{"formula": "Ru₂Ni₃Pt₅Pd₂", "sg": "Imm2, orthorhombic", "xc": "HSE12", "remark": "another spin order may be lower", "net magnetic moment [μB/formula unit]": 9.49}
{"formula": "NiCrSb2", "sg": "P63/mmc", "xc": "LDA+SOC", "remark": "not the ground state", "net magnetic moment [μB/formula unit]": 3.04}
{"formula": "KV₃O₇", "sg": "C2/m, monoclinic", "xc": "r2SCAN+U", "remark": "the magnetic order is undecided", "net magnetic moment [μB/formula unit]": 2.00}
{"formula": "PdCoNi", "sg": "P-6m2", "xc": "DFT (PBE)", "remark": "another spin order may be lower", "net magnetic moment [μB/formula unit]": 2.90}
{"formula": "SrAu₅", "sg": "F-43m, cubic", "xc": "DFT (r2SCAN)", "net magnetic moment [μB/formula unit]": 0.00}
{"formula": "Ca2CuGe2", "sg": "C2/m", "xc": "DFT (r2SCAN)", "net magnetic moment [μB/formula unit]": 0.00}
{"formula": "Nb2Pb2C", "sg": "P-3m1", "xc": "DFT (r2SCAN)", "net magnetic moment [μB/formula unit]": 0.00}
{"formula": "Mo₄MnFeB₄", "sg": "P4/m, tetragonal", "xc": "DFT (PBEsol)", "remark": "another spin order may be lower", "net magnetic moment [μB/formula unit]": 3.87}
{"formula": "TiP₂Se₆", "sg": "R3, rhombohedral", "xc": "r2SCAN+rVV10", "net magnetic moment [μB/formula unit]": 0.00}
{"formula": "YAg", "sg": "Cmcm, orthorhombic", "xc": "DFT (r2SCAN)", "net magnetic moment [μB/formula unit]": 0.00}
{"formula": "LaMgNi4", "sg": "F-43m", "xc": "DFT (PBE)", "net magnetic moment [μB/formula unit]": 0.00}
{"formula": "BiPO₄", "sg": "I4₁/amd, tetragonal", "xc": "DFT (r2SCAN)", "net magnetic moment [μB/formula unit]": 0.00}
{"formula": "Ho₂CF₂", "sg": "P-3m1, trigonal", "xc": "DFT (r2SCAN)", "remark": "4f moments left out", "net magnetic moment [μB/formula unit]": 0.00}
{"formula": "LiBe(CO₃)F", "sg": "P6₃, hexagonal", "xc": "hybrid DFT (HSE06)", "net magnetic moment [μB/formula unit]": 0.00}
{"formula": "Mn₂Co₂NiSb₂", "sg": "Pmn2₁, orthorhombic", "xc": "DFT (r2SCAN)", "net magnetic moment [μB/formula unit]": 10.0}
{"formula": "V₂Ni₆Rh", "sg": "C2/m, monoclinic", "xc": "DFT (r2SCAN)", "net magnetic moment [μB/formula unit]": 0.00}
{"formula": "GaGeBi₂", "sg": "P3, trigonal", "xc": "r2SCAN+rVV10", "remark": "the magnetic order is undecided", "net magnetic moment [μB/formula unit]": 0.05}
{"formula": "Hf₆Pd₇Al₁₆", "sg": "Fm-3m, cubic", "xc": "r2SCAN+rVV10", "net magnetic moment [μB/formula unit]": 0.00}
{"formula": "Rb₂CO₂(C₂O₄)", "sg": "P2/m, monoclinic", "xc": "DFT (r2SCAN)", "net magnetic moment [μB/formula unit]": 0.00}
{"formula": "Ni3Au", "sg": "Fm-3m", "xc": "DFT (PBE)", "remark": "another spin order may be lower", "net magnetic moment [μB/formula unit]": 1.55}
{"formula": "Tl₂NpI₄Br₂", "sg": "C2/m, monoclinic", "xc": "r2SCAN+U", "net magnetic moment [μB/formula unit]": 0.00}
{"formula": "Al₃BN₄", "sg": "Pm, monoclinic", "xc": "DFT (r2SCAN)", "net magnetic moment [μB/formula unit]": 0.00}
{"formula": "Na₂FeO₄", "sg": "Cmcm, orthorhombic", "xc": "r2SCAN+U", "net magnetic moment [μB/formula unit]": 0.00}
{"formula": "Zn(OH)₂·H₂O", "sg": "P2₁/m, monoclinic", "xc": "r2SCAN+rVV10", "net magnetic moment [μB/formula unit]": 0.00}
{"formula": "AgInMo₂O₈", "sg": "C2/c, monoclinic", "xc": "hybrid DFT (HSE06)", "net magnetic moment [μB/formula unit]": 0.00}
{"formula": "KSr₁₅Ir₈Ta₈O₄₈", "sg": "P1, triclinic", "xc": "DFT (r2SCAN)", "net magnetic moment [μB/formula unit]": 0.00}
{"formula": "Cu₄Zn", "sg": "I4/m, tetragonal", "xc": "DFT (r2SCAN)", "net magnetic moment [μB/formula unit]": 0.00}
{"formula": "CrAsS₄", "sg": "P2/c, monoclinic", "xc": "DFT (PBE)", "net magnetic moment [μB/formula unit]": 0.00}
{"formula": "UMo₄Al₈", "sg": "I4/mmm, tetragonal", "xc": "DFT (PBEsol)", "remark": "another spin order may be lower", "net magnetic moment [μB/formula unit]": 1.46}
{"formula": "MgRh₂Ge", "sg": "Fm-3m, cubic", "xc": "DFT (r2SCAN)", "net magnetic moment [μB/formula unit]": 0.00}
{"formula": "BaLa₃Cu₄O₁₂", "sg": "Im-3, cubic", "xc": "DFT (r2SCAN)", "net magnetic moment [μB/formula unit]": 0.00}
{"formula": "IrPt₆ZnSi₄", "sg": "P-43m, cubic", "xc": "OFR2", "net magnetic moment [μB/formula unit]": 0.00}